Simulation summary

crystal & space group & system & functional & remark & specific surface energy [J m-2] \\
\hline
Al2SiSe & I-42d & (110) surface, 6.0 Å film & MS-PBEl & doubtful: it includes the strain energy of another functional's geometry & 0.76 \\